First-principles data

KFeZr2O6 [Amm2, #38] by PBE (remark: not the ground state) -> net magnetic moment 5.0 μB/formula unit
Nb4V2B6C3 [C2/m, #12] by r2SCAN -> net magnetic moment 0.00 μB/formula unit